According to r²SCAN, NiPd8Au2 (P-1) has an average atomic basin volume of nickel from Bader analysis of 11.3 Å³, an average atomic basin volume of palladium from Bader analysis of 15.1 Å³ and an average atomic basin volume of gold from Bader analysis of 17.1 Å³. According to r²SCAN, PdAg4Au4 (I4/mmm) has an average atomic basin volume of palladium from Bader analysis of 16.0 Å³, an average atomic basin volume of silver from Bader analysis of 15.8 Å³ and an average atomic basin volume of gold from Bader analysis of 18.5 Å³. According to r²SCAN, magnesium orthosilicate (Fd-3m) has an average atomic basin volume of magnesium from Bader analysis of 4.4 Å³, an average atomic basin volume of silicon from Bader analysis of 2.9 Å³ and an average atomic basin volume of oxygen from Bader analysis of 13.5 Å³. According to r²SCAN, CrFeB2 (Amm2) has an average atomic basin volume of chromium from Bader analysis of 8.4 Å³, an average atomic basin volume of iron from Bader analysis of 9.1 Å³ and an average atomic basin volume of boron from Bader analysis of 7.7 Å³. According to r²SCAN, Ca3Mg12Rh4 (P63/mmc) has an average atomic basin volume of calcium from Bader analysis of 15.9 Å³, an average atomic basin volume of magnesium from Bader analysis of 9.9 Å³ and an average atomic basin volume of rhodium from Bader analysis of 57.0 Å³. At the r²SCAN level, indium tantalate (I41md) shows an average atomic basin volume of indium from Bader analysis of 11.5 Å³, an average atomic basin volume of tantalum from Bader analysis of 9.1 Å³ and an average atomic basin volume of oxygen from Bader analysis of 13.3 Å³. According to r²SCAN+rVV10, AcBrClF (R3m) has an average atomic basin volume of actinium from Bader analysis of 22.5 Å³, an average atomic basin volume of bromine from Bader analysis of 38.8 Å³, an average atomic basin volume of chlorine from Bader analysis of 32.1 Å³ and an average atomic basin volume of fluorine from Bader analysis of 13.0 Å³. According to r²SCAN, indium fluoride (R-3c) has an average atomic basin volume of indium from Bader analysis of 11.1 Å³ and an average atomic basin volume of fluorine from Bader analysis of 15.9 Å³. At the r²SCAN+rVV10 level, Ca3La2YTe6 (C2/m) shows an average atomic basin volume of calcium from Bader analysis of 14.7 Å³, an average atomic basin volume of lanthanum from Bader analysis of 24.8 Å³, an average atomic basin volume of yttrium from Bader analysis of 17.7 Å³ and an average atomic basin volume of tellurium from Bader analysis of 45.1 Å³. At the r²SCAN level, Ag3(PF6)Br2 (C2/m) shows an average atomic basin volume of silver from Bader analysis of 22.0 Å³, an average atomic basin volume of phosphorus from Bader analysis of 2.2 Å³, an average atomic basin volume of bromine from Bader analysis of 30.5 Å³ and an average atomic basin volume of fluorine from Bader analysis of 13.4 Å³. According to r²SCAN, RuZn3 (Pm-3m) has an average atomic basin volume of ruthenium from Bader analysis of 17.1 Å³ and an average atomic basin volume of zinc from Bader analysis of 12.1 Å³. According to r²SCAN, LaAg2F6 (C2/m) has an average atomic basin volume of silver from Bader analysis of 18.8 Å³, an average atomic basin volume of lanthanum from Bader analysis of 18.4 Å³ and an average atomic basin volume of fluorine from Bader analysis of 15.6 Å³. According to r²SCAN+rVV10, La4Te3S4 (C2/m) has an average atomic basin volume of lanthanum from Bader analysis of 22.1 Å³, an average atomic basin volume of tellurium from Bader analysis of 46.9 Å³ and an average atomic basin volume of sulfur from Bader analysis of 31.0 Å³. At the r²SCAN level, Sc3Se4 (C2/m) shows an average atomic basin volume of scandium from Bader analysis of 10.9 Å³ and an average atomic basin volume of selenium from Bader analysis of 31.9 Å³. At the r²SCAN level, ThSc4Mg3 (P4/mmm) shows an average atomic basin volume of thorium from Bader analysis of 42.0 Å³, an average atomic basin volume of scandium from Bader analysis of 17.9 Å³ and an average atomic basin volume of magnesium from Bader analysis of 27.5 Å³. According to r²SCAN, Hf4RhGa3 (Pmm2) has an average atomic basin volume of hafnium from Bader analysis of 15.5 Å³, an average atomic basin volume of rhodium from Bader analysis of 23.6 Å³ and an average atomic basin volume of gallium from Bader analysis of 20.5 Å³. At the r²SCAN+rVV10 level, C12H8Br2FeN4 (Pnnm) shows an average atomic basin volume of iron from Bader analysis of 10.7 Å³, an average atomic basin volume of carbon from Bader analysis of 10.7 Å³, an average atomic basin volume of nitrogen from Bader analysis of 18.7 Å³, an average atomic basin volume of hydrogen from Bader analysis of 5.9 Å³ and an average atomic basin volume of bromine from Bader analysis of 33.3 Å³. According to r²SCAN, Ca3AuGe3 (C2/m) has an average atomic basin volume of calcium from Bader analysis of 14.6 Å³, an average atomic basin volume of gold from Bader analysis of 28.4 Å³ and an average atomic basin volume of germanium from Bader analysis of 30.1 Å³. According to r²SCAN, LaMg2SnN (P4/mmm) has an average atomic basin volume of lanthanum from Bader analysis of 21.4 Å³, an average atomic basin volume of magnesium from Bader analysis of 7.2 Å³, an average atomic basin volume of tin from Bader analysis of 47.2 Å³ and an average atomic basin volume of nitrogen from Bader analysis of 20.7 Å³. At the r²SCAN level, Mg4Zn2In (R-3m) shows an average atomic basin volume of magnesium from Bader analysis of 8.4 Å³, an average atomic basin volume of zinc from Bader analysis of 38.4 Å³ and an average atomic basin volume of indium from Bader analysis of 34.5 Å³. At the r²SCAN+rVV10 level, RbTlNpTe3 (P21/m) shows an average atomic basin volume of rubidium from Bader analysis of 29.6 Å³, an average atomic basin volume of thallium from Bader analysis of 29.9 Å³, an average atomic basin volume of neptunium from Bader analysis of 23.1 Å³ and an average atomic basin volume of tellurium from Bader analysis of 47.3 Å³. At the r²SCAN level, LaCo9Si4 (I4/mcm) shows an average atomic basin volume of lanthanum from Bader analysis of 18.9 Å³, an average atomic basin volume of cobalt from Bader analysis of 11.6 Å³ and an average atomic basin volume of silicon from Bader analysis of 12.5 Å³. According to r²SCAN, Fe2As3P (Pm) has an average atomic basin volume of iron from Bader analysis of 10.4 Å³, an average atomic basin volume of arsenic from Bader analysis of 16.7 Å³ and an average atomic basin volume of phosphorus from Bader analysis of 15.6 Å³. At the r²SCAN+U level, NaCoPaO4 (Imma) shows an average atomic basin volume of sodium from Bader analysis of 9.0 Å³, an average atomic basin volume of cobalt from Bader analysis of 9.9 Å³, an average atomic basin volume of protactinium from Bader analysis of 16.3 Å³ and an average atomic basin volume of oxygen from Bader analysis of 15.9 Å³.